When V3Ir4Al8 (No. 221) is calculated with DFT (r2SCAN), the bare Drude plasma energy is 3.91 eV, the lowest bulk plasmon energy is 20.48 eV, the quasi-static Q_LSPR (−ε1/ε2) at 633 nm is 0.10, the solar absorptance of an opaque sample is 46 %, the daylight transmittance of a 10 nm film is 38 % and the average interband ε₂ between 800 and 2500 nm is 27.
When Pd3Zn2Al (Cmmm) is calculated with DFT (r2SCAN), the bare Drude plasma energy is 7.19 eV, the lowest unscreened intraband plasma energy over electric-field directions is 6.86 eV, the lowest bulk plasmon energy is 15.96 eV, the quasi-static Q_LSPR (−ε1/ε2) at 633 nm is 1.9, the solar absorptance of an opaque sample is 25 % and the daylight transmittance of a 10 nm film is 55 %.
When MgPd9Sb2 (No. 123) is calculated with DFT (r2SCAN), the bare Drude plasma energy is 2.36 eV, the quasi-static Q_LSPR (−ε1/ε2) at 633 nm is 0.14, the solar absorptance of an opaque sample is 36 %, the daylight transmittance of a 10 nm film is 15 %, the hyperbolic bandwidth is 0.00 eV and the average interband ε₂ between 800 and 2500 nm is 51.
We ran DFT (r2SCAN) on ScRuAl4 (No. 51) and found that its bare Drude plasma energy is 3.88 eV, its lowest unscreened intraband plasma energy over electric-field directions is 3.37 eV, its lowest bulk plasmon energy is 16.50 eV, its quasi-static Q_LSPR (−ε1/ε2) at 633 nm is 0.10, its solar absorptance of an opaque sample is 44 % and its daylight transmittance of a 10 nm film is 23 %.
We ran DFT (r2SCAN) on Ca2Ag3Sn4 (Fmmm) and found that its bare Drude plasma energy is 4.51 eV, its lowest unscreened intraband plasma energy over electric-field directions is 4.09 eV, its lowest bulk plasmon energy is 11.53 eV, its quasi-static Q_LSPR (−ε1/ε2) at 633 nm is 0.84, its solar absorptance of an opaque sample is 28 % and its daylight transmittance of a 10 nm film is 24 %.
We ran DFT (r2SCAN) on Sr2Pd4In3Sn (No. 115) and found that its bare Drude plasma energy is 4.62 eV, its lowest unscreened intraband plasma energy over electric-field directions is 3.37 eV, its lowest bulk plasmon energy is 10.51 eV, its quasi-static Q_LSPR (−ε1/ε2) at 633 nm is 1.5, its solar absorptance of an opaque sample is 28 % and its daylight transmittance of a 10 nm film is 44 %.
We ran DFT (r2SCAN) on Pt2NbGa (No. 194) and found that its bare Drude plasma energy is 2.46 eV, its lowest unscreened intraband plasma energy over electric-field directions is 2.11 eV, its lowest bulk plasmon energy is 14.41 eV, its solar absorptance of an opaque sample is 50 %, its daylight transmittance of a 10 nm film is 16 % and its hyperbolic bandwidth is 0.00 eV.
We ran DFT (r2SCAN) on Zr5Ge2 (No. 15) and found that its bare Drude plasma energy is 1.88 eV, its lowest unscreened intraband plasma energy over electric-field directions is 1.77 eV, its lowest bulk plasmon energy is 17.07 eV, its solar absorptance of an opaque sample is 45 %, its daylight transmittance of a 10 nm film is 25 % and its hyperbolic bandwidth is 0.00 eV.
When CrSnSeF2 (No. 123) is calculated with DFT (r2SCAN), the bare Drude plasma energy is 1.86 eV, the lowest unscreened intraband plasma energy over electric-field directions is 1.77 eV, the lowest bulk plasmon energy is 2.53 eV, the transparency window width above the plasmon energy is 0.00 eV and the solar absorptance of an opaque sample is 54 %.
We ran DFT (r2SCAN) on L12 Cu3Au (Pm-3m) and found that its bare Drude plasma energy is 7.58 eV, its quasi-static Q_LSPR (−ε1/ε2) at 633 nm is 1.1, its solar absorptance of an opaque sample is 22 %, its daylight transmittance of a 10 nm film is 39 % and its average interband ε₂ between 800 and 2500 nm is 23.
We ran DFT (r2SCAN) on Sr2RhPdAl6 (R-3m) and found that its bare Drude plasma energy is 2.61 eV, its lowest unscreened intraband plasma energy over electric-field directions is 2.56 eV, its lowest bulk plasmon energy is 12.93 eV, its solar absorptance of an opaque sample is 45 %, its daylight transmittance of a 10 nm film is 23 % and its hyperbolic bandwidth is 0.00 eV.
We ran DFT (r2SCAN) on Ni2NbIn (No. 225) and found that its bare Drude plasma energy is 3.79 eV, its lowest bulk plasmon energy is 14.25 eV, its solar absorptance of an opaque sample is 48 %, its daylight transmittance of a 10 nm film is 22 % and its average interband ε₂ between 800 and 2500 nm is 25.
We ran DFT (r2SCAN) on AgAlSbS4 (No. 74) and found that its bare Drude plasma energy is 2.35 eV, its lowest unscreened intraband plasma energy over electric-field directions is 1.94 eV, its lowest bulk plasmon energy is 0.87 eV, its transparency window width above the plasmon energy is 0.10 eV, its solar absorptance of an opaque sample is 74 % and its daylight transmittance of a 10 nm film is 70 %.
When BaPtAuAl5 (No. 44) is calculated with DFT (r2SCAN), the bare Drude plasma energy is 4.88 eV, the lowest unscreened intraband plasma energy over electric-field directions is 4.29 eV, the lowest bulk plasmon energy is 13.06 eV, the solar absorptance of an opaque sample is 42 %, the daylight transmittance of a 10 nm film is 22 % and the hyperbolic bandwidth is 0.00 eV.
We ran DFT (r2SCAN) on Zr3Ti3SiAs2 (No. 189) and found that its bare Drude plasma energy is 1.85 eV, its lowest bulk plasmon energy is 18.64 eV, its quasi-static Q_LSPR (−ε1/ε2) at 633 nm is 0.29, its solar absorptance of an opaque sample is 43 %, its daylight transmittance of a 10 nm film is 27 % and its hyperbolic bandwidth is 0.00 eV.
When Sr2ScRh4Sb3 (No. 115) is calculated with DFT (r2SCAN), the bare Drude plasma energy is 2.73 eV, the lowest unscreened intraband plasma energy over electric-field directions is 2.59 eV, the lowest bulk plasmon energy is 13.73 eV, the solar absorptance of an opaque sample is 50 %, the daylight transmittance of a 10 nm film is 34 % and the hyperbolic bandwidth is 0.00 eV.
We ran DFT (r2SCAN) on Ag3Au (No. 139) and found that its bare Drude plasma energy is 8.50 eV, its lowest unscreened intraband plasma energy over electric-field directions is 8.44 eV, its quasi-static Q_LSPR (−ε1/ε2) at 633 nm is 8.3, its solar absorptance of an opaque sample is 11 %, its daylight transmittance of a 10 nm film is 60 % and its hyperbolic bandwidth is 0.00 eV.
We ran DFT (r2SCAN) on MgHf4S8 (C2/m) and found that its bare Drude plasma energy is 3.25 eV, its lowest unscreened intraband plasma energy over electric-field directions is 0.75 eV, its lowest bulk plasmon energy is 1.52 eV, its transparency window width above the plasmon energy is 1.09 eV, its solar absorptance of an opaque sample is 65 % and its daylight transmittance of a 10 nm film is 86 %.
When MgGaSn2 (No. 123) is calculated with DFT (r2SCAN), the bare Drude plasma energy is 9.12 eV, the lowest unscreened intraband plasma energy over electric-field directions is 7.70 eV, the lowest bulk plasmon energy is 13.11 eV, the quasi-static Q_LSPR (−ε1/ε2) at 633 nm is 1.3, the solar absorptance of an opaque sample is 16 % and the daylight transmittance of a 10 nm film is 11 %.
When fcc zirconium is calculated with DFT (r2SCAN), the bare Drude plasma energy is 6.53 eV, the lowest bulk plasmon energy is 7.97 eV, the quasi-static Q_LSPR (−ε1/ε2) at 633 nm is 0.31, the solar absorptance of an opaque sample is 36 %, the daylight transmittance of a 10 nm film is 25 % and the average interband ε₂ between 800 and 2500 nm is 29.
When PbIr2O6 (No. 162) is calculated with DFT (r2SCAN), the bare Drude plasma energy is 2.05 eV, the lowest unscreened intraband plasma energy over electric-field directions is 1.89 eV, the lowest bulk plasmon energy is 10.39 eV, the solar absorptance of an opaque sample is 62 %, the daylight transmittance of a 10 nm film is 72 % and the hyperbolic bandwidth is 0.20 eV.
When LaRh2Pd3 (Cmmm) is calculated with DFT (r2SCAN), the bare Drude plasma energy is 4.84 eV, the lowest unscreened intraband plasma energy over electric-field directions is 3.99 eV, the lowest bulk plasmon energy is 9.02 eV, the quasi-static Q_LSPR (−ε1/ε2) at 633 nm is 0.34, the solar absorptance of an opaque sample is 34 % and the daylight transmittance of a 10 nm film is 21 %.
When CaTaRu2 (No. 123) is calculated with DFT (r2SCAN), the bare Drude plasma energy is 5.29 eV, the lowest unscreened intraband plasma energy over electric-field directions is 4.69 eV, the lowest bulk plasmon energy is 12.00 eV, the solar absorptance of an opaque sample is 44 %, the daylight transmittance of a 10 nm film is 25 % and the hyperbolic bandwidth is 0.00 eV.
When ScAu8Al2 (No. 12) is calculated with DFT (r2SCAN), the bare Drude plasma energy is 4.47 eV, the lowest unscreened intraband plasma energy over electric-field directions is 3.86 eV, the quasi-static Q_LSPR (−ε1/ε2) at 633 nm is 0.39, the solar absorptance of an opaque sample is 32 %, the daylight transmittance of a 10 nm film is 19 % and the hyperbolic bandwidth is 0.00 eV.